## Li8Ta3W2Sb5O30 [P1]
DFT (r2SCAN) results
volume: 10.7 Å³/atom

## Ti2ZnAl3 [R-3m]
PET-OMat-S (machine-learned potential) results
volume: 15.8 Å³/atom